According to r²SCAN+U+rVV10, GeW₂O₇ [C2] has a unit cell volume of 427.2 Å³, a number of atoms in the cell of 40 and a volume per atom of 10.68 Å³.